Simulation summary

Crystal; Space group; System; Theory; Remark; Result
KCu3Se2; C2/m; electrons; r2SCAN + spin-orbit coupling; The undoped crystal's own electrons and holes change the coefficient by 10 μV/K or more up to 10¹⁸ per cm³ at 600 K and up to 10¹⁹ at 900 K, and the second set's often at heavier doping and lower temperature too. Those values hang on the gap, and on giving electrons and holes the same relaxation time. r2SCAN usually makes a gap too narrow. HSE06 gives these bands a gap of 1.02 eV; "absolute Seebeck coefficient S(T = 900 K) at doping level N = 1e+18 cm⁻³ -127 μV K⁻¹; absolute Seebeck coefficient S(T = 900 K) at doping level N = 1e+19 cm⁻³ -184 μV K⁻¹; absolute Seebeck coefficient S(T = 900 K) at doping level N = 1e+20 cm⁻³ -116 μV K⁻¹"
kappa-AlF3; -; holes; r2SCAN + spin-orbit coupling; -; "absolute Seebeck coefficient S(T = 900 K) at doping level N = 1e+18 cm⁻³ 854 μV K⁻¹; absolute Seebeck coefficient S(T = 900 K) at doping level N = 1e+19 cm⁻³ 655 μV K⁻¹; absolute Seebeck coefficient S(T = 900 K) at doping level N = 1e+20 cm⁻³ 457 μV K⁻¹; absolute Seebeck coefficient S(T = 900 K) at doping level N = 1e+21 cm⁻³ 259 μV K⁻¹"
Dion–Jacobson layered perovskite RbCa2Ta3O10; -; electrons; r2SCAN + spin-orbit coupling; -; "absolute Seebeck coefficient S(T = 900 K) at doping level N = 1e+18 cm⁻³ -547 μV K⁻¹; absolute Seebeck coefficient S(T = 900 K) at doping level N = 1e+19 cm⁻³ -350 μV K⁻¹; absolute Seebeck coefficient S(T = 900 K) at doping level N = 1e+20 cm⁻³ -166 μV K⁻¹"
Be1 Mg1 P4 Si2; I-4; electrons; r2SCAN + spin-orbit coupling; -; "absolute Seebeck coefficient S(T = 900 K) at doping level N = 1e+18 cm⁻³ -592 μV K⁻¹; absolute Seebeck coefficient S(T = 900 K) at doping level N = 1e+19 cm⁻³ -398 μV K⁻¹; absolute Seebeck coefficient S(T = 900 K) at doping level N = 1e+20 cm⁻³ -225 μV K⁻¹; absolute Seebeck coefficient S(T = 900 K) at doping level N = 1e+21 cm⁻³ -100 μV K⁻¹"
Al1 Ga1 Se1 Te3 Zn1; P1; electrons; HSE06 + spin-orbit coupling; -; "absolute Seebeck coefficient S(T = 900 K) at doping level N = 1e+18 cm⁻³ -592 μV K⁻¹; absolute Seebeck coefficient S(T = 900 K) at doping level N = 1e+19 cm⁻³ -396 μV K⁻¹; absolute Seebeck coefficient S(T = 900 K) at doping level N = 1e+20 cm⁻³ -221 μV K⁻¹; absolute Seebeck coefficient S(T = 900 K) at doping level N = 1e+21 cm⁻³ -102 μV K⁻¹"
Fe3C-type Pt3Si; -; holes; r2SCAN + spin-orbit coupling; The undoped crystal's own electrons and holes change the coefficient by 10 μV/K or more up to 10²¹ per cm³ at 300 K, up to 10²¹ at 600 K and up to 10²¹ at 900 K, and the second set's often at heavier doping and lower temperature too. Those values hang on the overlap, and on giving electrons and holes the same relaxation time; "absolute Seebeck coefficient S(T = 900 K) at doping level N = 1e+18 cm⁻³ 4 μV K⁻¹; absolute Seebeck coefficient S(T = 900 K) at doping level N = 1e+19 cm⁻³ 4 μV K⁻¹; absolute Seebeck coefficient S(T = 900 K) at doping level N = 1e+20 cm⁻³ 6 μV K⁻¹; absolute Seebeck coefficient S(T = 900 K) at doping level N = 1e+21 cm⁻³ 18 μV K⁻¹"
Ba3Zn6Si4TeO20; C2/m; holes; r2SCAN + spin-orbit coupling; -; "absolute Seebeck coefficient S(T = 900 K) at doping level N = 1e+18 cm⁻³ 752 μV K⁻¹; absolute Seebeck coefficient S(T = 900 K) at doping level N = 1e+19 cm⁻³ 553 μV K⁻¹; absolute Seebeck coefficient S(T = 900 K) at doping level N = 1e+20 cm⁻³ 354 μV K⁻¹; absolute Seebeck coefficient S(T = 900 K) at doping level N = 1e+21 cm⁻³ 155 μV K⁻¹"
Sn3GeO8; Immm; holes; HSE06 + spin-orbit coupling; -; "absolute Seebeck coefficient S(T = 900 K) at doping level N = 1e+18 cm⁻³ 700 μV K⁻¹; absolute Seebeck coefficient S(T = 900 K) at doping level N = 1e+19 cm⁻³ 502 μV K⁻¹; absolute Seebeck coefficient S(T = 900 K) at doping level N = 1e+20 cm⁻³ 308 μV K⁻¹; absolute Seebeck coefficient S(T = 900 K) at doping level N = 1e+21 cm⁻³ 140 μV K⁻¹"
Ba2SrO3; Immm; electrons; r2SCAN + spin-orbit coupling; -; "absolute Seebeck coefficient S(T = 900 K) at doping level N = 1e+18 cm⁻³ -651 μV K⁻¹; absolute Seebeck coefficient S(T = 900 K) at doping level N = 1e+19 cm⁻³ -453 μV K⁻¹; absolute Seebeck coefficient S(T = 900 K) at doping level N = 1e+20 cm⁻³ -262 μV K⁻¹; absolute Seebeck coefficient S(T = 900 K) at doping level N = 1e+21 cm⁻³ -99 μV K⁻¹"
Ag3PTe4; Pmn21; holes; r2SCAN + spin-orbit coupling; The undoped crystal's own electrons and holes change the coefficient by 10 μV/K or more up to 10¹⁸ per cm³ at 300 K, up to 10¹⁹ at 600 K and up to 10²⁰ at 900 K, and the second set's often at heavier doping and lower temperature too. Those values hang on the gap, and on giving electrons and holes the same relaxation time. r2SCAN usually makes a gap too narrow. HSE06 gives these bands a gap of 0.52 eV; "absolute Seebeck coefficient S(T = 900 K) at doping level N = 1e+19 cm⁻³ 46 μV K⁻¹; absolute Seebeck coefficient S(T = 900 K) at doping level N = 1e+20 cm⁻³ 171 μV K⁻¹; absolute Seebeck coefficient S(T = 900 K) at doping level N = 1e+21 cm⁻³ 103 μV K⁻¹"
Ge1 Te2; I-42d; holes; HSE06 + spin-orbit coupling; -; "absolute Seebeck coefficient S(T = 900 K) at doping level N = 1e+18 cm⁻³ 134 μV K⁻¹; absolute Seebeck coefficient S(T = 900 K) at doping level N = 1e+19 cm⁻³ 376 μV K⁻¹; absolute Seebeck coefficient S(T = 900 K) at doping level N = 1e+20 cm⁻³ 224 μV K⁻¹; absolute Seebeck coefficient S(T = 900 K) at doping level N = 1e+21 cm⁻³ 101 μV K⁻¹"
N4 O3 Si3 Y2; P-421m; holes; r2SCAN + spin-orbit coupling; -; "absolute Seebeck coefficient S(T = 900 K) at doping level N = 1e+18 cm⁻³ 723 μV K⁻¹; absolute Seebeck coefficient S(T = 900 K) at doping level N = 1e+19 cm⁻³ 525 μV K⁻¹; absolute Seebeck coefficient S(T = 900 K) at doping level N = 1e+20 cm⁻³ 328 μV K⁻¹; absolute Seebeck coefficient S(T = 900 K) at doping level N = 1e+21 cm⁻³ 147 μV K⁻¹"
La3 N11 Si6; P4bm; electrons; r2SCAN + spin-orbit coupling; -; "absolute Seebeck coefficient S(T = 900 K) at doping level N = 1e+18 cm⁻³ -790 μV K⁻¹; absolute Seebeck coefficient S(T = 900 K) at doping level N = 1e+19 cm⁻³ -592 μV K⁻¹; absolute Seebeck coefficient S(T = 900 K) at doping level N = 1e+20 cm⁻³ -393 μV K⁻¹; absolute Seebeck coefficient S(T = 900 K) at doping level N = 1e+21 cm⁻³ -193 μV K⁻¹"
MgCd2ZnSe4 (magnesium cadmium zinc selenide); I-4; electrons; r2SCAN + spin-orbit coupling; -; "absolute Seebeck coefficient S(T = 900 K) at doping level N = 1e+18 cm⁻³ -395 μV K⁻¹; absolute Seebeck coefficient S(T = 900 K) at doping level N = 1e+19 cm⁻³ -207 μV K⁻¹; absolute Seebeck coefficient S(T = 900 K) at doping level N = 1e+20 cm⁻³ -73 μV K⁻¹"
tetragonal YOF; -; electrons; HSE06 + spin-orbit coupling; -; "absolute Seebeck coefficient S(T = 900 K) at doping level N = 1e+18 cm⁻³ -559 μV K⁻¹; absolute Seebeck coefficient S(T = 900 K) at doping level N = 1e+19 cm⁻³ -362 μV K⁻¹; absolute Seebeck coefficient S(T = 900 K) at doping level N = 1e+20 cm⁻³ -176 μV K⁻¹"
2H-MoS2; P63/mmc; holes; r2SCAN + spin-orbit coupling; The undoped crystal's own electrons and holes change the coefficient by 10 μV/K or more up to 10¹⁸ per cm³ at 900 K, and the second set's often at heavier doping and lower temperature too. Those values hang on the gap, and on giving electrons and holes the same relaxation time. r2SCAN usually makes a gap too narrow. HSE06 gives these bands a gap of 1.46 eV; "absolute Seebeck coefficient S(T = 900 K) at doping level N = 1e+18 cm⁻³ 461 μV K⁻¹; absolute Seebeck coefficient S(T = 900 K) at doping level N = 1e+19 cm⁻³ 401 μV K⁻¹; absolute Seebeck coefficient S(T = 900 K) at doping level N = 1e+20 cm⁻³ 213 μV K⁻¹; absolute Seebeck coefficient S(T = 900 K) at doping level N = 1e+21 cm⁻³ 75 μV K⁻¹"